DFT results

Crystal & Symmetry & Theory & Result \\
\hline
FeCuAl3 & P3m1 & r²SCAN & unit cell volume 71.75 Å³; number of atoms in the cell 5 \\
Sr$_{3}$Ca$_{3}$Ga$_{4}$As$_{8}$ & C2 & PBEsol & unit cell volume (36 atoms) 901.0 Å³ \\
W$_{2}$MoN$_{3}$ & P-6m2 & PBEsol & unit cell volume 60.20 Å³; number of formula units Z 1 \\
CoCu$_{3}$Al$_{6}$ & P3m1 & MACE-MPA-0 (machine-learned potential) & unit cell volume 144.1 Å³; number of formula units Z 1 \\
ZrCl$_{2}$ (zirconium(II) chloride) & Fm-3m & LDA & unit cell volume (12 atoms) 233.3 Å³ \\
Sc$_{4}$SbS$_{3}$ & R-3m & r²SCAN+rVV10 & unit cell volume (hexagonal axes, 24 atoms) 460.8 Å³ \\
NiPd$_{14}$Zn & Amm2 & r²SCAN & unit cell volume 469.4 Å³; number of atoms in the cell 32 \\
SiSn & F-43m & PBEsol & unit cell volume 215.7 Å³; number of atoms in the cell 8 \\
Hf$_{5}$GaSb$_{2}$ & I4/mcm & PBE & unit cell volume (Z = 4) 667.5 Å³ \\
TiReOsSi & F-43m & PBE & unit cell volume (Z = 4) 223.5 Å³; volume per atom 13.97 Å³ \\
Sr$_{2}$RhH$_{5}$ & P4/nmm & r²SCAN & unit cell volume (Z = 2) 220.2 Å³ \\
Ba4Si2SeS7 & P1 & PBEsol & unit cell volume 369.0 Å³; number of atoms in the cell 14; volume per atom 26.35 Å³ \\
Al2WO6 & P-31m & r²SCAN & unit cell volume 83.61 Å³; number of formula units Z 1; volume per atom 9.290 Å³ \\
SnGe$_{4}$Se$_{2}$Te$_{3}$ & R3m & PBEsol & unit cell volume (hexagonal axes) 755.2 Å³; number of formula units Z 3 \\
C$_{4}$H$_{4}$F$_{3}$LiO$_{6}$S & P2$_{1}$/c & r²SCAN+rVV10 & unit cell volume 814.7 Å³; number of atoms in the cell 76 \\
α-quartz-type GaAsO4 & P3121 & r²SCAN & unit cell volume (18 atoms) 248.7 Å³; volume per atom 13.81 Å³ \\
CsGeBr$_{2}$Cl & Cmcm & r²SCAN+rVV10 & unit cell volume 639.2 Å³; number of formula units Z 4 \\
In$_{6}$B & P-1 & r²SCAN & unit cell volume 1363 Å³; number of atoms in the cell 56 \\
Sr$_{4}$Mg$_{4}$Co$_{3}$Sn(PO$_{4}$)$_{8}$ & P1 & r²SCANh & unit cell volume (Z = 1) 624.5 Å³ \\
Sn$_{2}$GePb$_{5}$ & P3m1 & PBEsol & unit cell volume 593.7 Å³; number of formula units Z 2 \\
Ni3SnTe4 & P63/mmc & r²SCAN+rVV10 & unit cell volume 1369 Å³; number of formula units Z 8; volume per atom 21.39 Å³ \\
BiTiF$_{7}$ & P2$_{1}$ & r²SCAN & unit cell volume (Z = 2) 268.0 Å³; volume per atom 14.89 Å³ \\
Ga$_{2}$GeTe & I-42d & PET-OMat-S (machine-learned potential) & unit cell volume (Z = 4) 444.9 Å³ \\
MoGe$_{3}$P$_{5}$ & P-1 & r²SCAN+rVV10 & unit cell volume 326.3 Å³; number of atoms in the cell 18 \\